When Ti2RhZn in P4/mmm is calculated with r²SCAN, the R(450 nm) is 43 %, the R(550 nm) is 53 %, the R(633 nm) is 61 % and the R(650 nm) is 61 %.
When CuNbO3 in R-3c is calculated with r²SCAN, the 3d-projected electron count per Cu site in the occupied bands is 9.7, the barycentre of the filled part of the Cu 3d band referenced to the valence band edge Ev is -0.78 eV, the 4d-projected electron count per Nb site in the occupied bands is 2.6, the barycentre of the filled part of the Nb 4d band referenced to the valence band edge Ev is -5.71 eV, the 2p-projected electron count per O site in the occupied bands is 4.9 and the barycentre of the filled part of the O 2p band referenced to the valence band edge Ev is -4.86 eV.
When a complex of aluminum substituting for boron and a boron-on-nitrogen antisite (Al(B)–B(N)) in h-boron nitride is calculated with PBE0 (remark: B_N(+1) may not be converged), the binding energy Eb ((Al(B)-B(N))⁺ from Al(B)⁰ + B(N)⁺, energy released on pairing) is 1.74 eV.
We ran HSE06 on AgCd₂AlS₄ in I4̄2m, tetragonal and found that its optical permittivity ε_opt is 5.05, its optical index n is 2.25, its birefringence Δn is 0.035, its normal-incidence reflectance below the band gap is 0.148 and its αe is 25.5 Å³ per formula unit.
When the (010) ZnBe₂Te₃ surface in Cc, monoclinic is calculated with r²SCAN, the surface ionization potential (IP) is 5.44 eV.
When MgAg9Ga2 in P4/mmm is calculated with r²SCAN, the density of states at the Fermi level is 0.28 per eV per atom.
When Zn₄SeS₃Br₄ in P1, triclinic is calculated with HSEsol, the computed energy band gap is 2.99 eV.
We ran r²SCAN on the (011) MgAlSiP₃ surface in Cm, monoclinic and found that its surface energy per unit area is 0.96 J/m².
We ran r²SCAN+rVV10 on a neutral barium monovacancy (V(Ba)) in BaMo₃Te₃ in P6₃/m, hexagonal (Ba-rich conditions) and found that its energy of formation with atoms fixed at their unrelaxed positions is 2.58 eV and its change in net magnetisation is 0.0 Bohr magnetons.
We ran r²SCAN on CaMg₆Zr in P4/mmm, tetragonal and found that its density of states at the Fermi level is 0.47 per eV per atom.
We ran r²SCAN+rVV10 on C14H8N2O4 in Pc and found that its mean Bader charge on carbon atoms is 0.43 e, its mean Bader charge on hydrogen atoms is 0.18 e, its mean Bader charge on oxygen atoms is -1.22 e and its mean Bader charge on nitrogen atoms is -1.31 e.
When Th₆CoTl₂ in P6̄2m, hexagonal is calculated with r²SCAN, the width of the hyperbolic region is 0.00 eV and the interband ε2 averaged over 800–2500 nm is 65.
When the (001) K₃SiTe₃ surface in C2/m, monoclinic is calculated with r²SCAN+rVV10, the surface energy per unit area is 0.35 J/m².
When Ba₂YAgO₄ in P4/mmm, tetragonal is calculated with HSE06, the ρ_calc is 5.528 g/cm^3, the mean NN distance is 2.275 Å, the a-axis lattice constant is 4.325 Å, the c lattice constant is 8.597 Å and the average distance from the Y site to its 6 nearest neighbors is 2.206 Å.
When Sr₂La₂Mg₂TaSbO₁₂ in P1, triclinic is calculated with r²SCAN+U, scaled to measurement, the Mn²⁺ emission energy (r2SCAN+U) is 1.55 eV.
We ran r²SCAN on Sc₃Rh₅B₂ in P4/mbm, tetragonal and found that its superconducting transition temperature for μ* = 0.10 is 0.00 K and its superconducting transition temperature for μ* = 0.16 is 0.00 K.
We ran HSE06 on Li₂TeI₆ in R3̄, rhombohedral and found that its computed energy band gap is 2.57 eV.
We ran r²SCAN on SrAgIn6 in P4/mmm and found that its bulk modulus B0 is 46 GPa.
We ran r²SCAN+rVV10 on C16H17CuNO4S in P-1 and found that its minimum hydrogen–carbon bond distance d_min is 1.08 Å, its minimum carbon–oxygen bond distance d_min is 1.26 Å, its minimum nitrogen–carbon bond distance d_min is 1.34 Å, its shortest C–C bond length is 1.39 Å, its minimum carbon–sulfur bond distance d_min is 1.76 Å and its minimum copper–oxygen bond distance d_min is 1.97 Å.
We ran r²SCAN+U on FeV₂O₆ in P1, triclinic and found that its enthalpy of formation is -2.10 eV per atom. When FeV2O6 (phase not stated) is measured, the formation enthalpy is -1899 kJ/mol, or -2.187 eV/atom (298 K).
When MoCrFe in Imma, orthorhombic is calculated with r²SCAN, the 4d-projected electron count per Mo site in the occupied bands is 5.3, the centroid of the occupied Mo 4d PDOS (EF = 0) is -2.54 eV, the 3d-projected electron count per Cr site in the occupied bands is 5.2, the centroid of the occupied Cr 3d PDOS (EF = 0) is -2.20 eV, the 3d-projected electron count per Fe site in the occupied bands is 6.7 and the centroid of the occupied Fe 3d PDOS (EF = 0) is -2.77 eV.
We ran r²SCAN on Pd₂AuAl in P4/mmm, tetragonal and found that its computed energy band gap is 0.00 eV.
We ran r²SCAN+U on Ca4MnF10 in R-3m and found that its computed lowest direct bandgap is 5.29 eV.
When Ba₂SrCaPd in P4/mmm, tetragonal is calculated with r²SCAN, the ε2 at 0.5 eV excluding the intraband (Drude) term is 35, the ε2 at 0.75 eV excluding the intraband (Drude) term is 33, the ε2 at 1 eV excluding the intraband (Drude) term is 28, the ε2 at 1.25 eV excluding the intraband (Drude) term is 17, the ε2 at 1.5 eV excluding the intraband (Drude) term is 15 and the ε2 at 2 eV excluding the intraband (Drude) term is 7.5.